First-principles data

With DFT (r2SCAN), we obtain for HgMn3Se3Te in P3m1, No. 156 (nonmagnetic calculation) an energy relative to the ferromagnetic start of 2613 meV per Mn atom.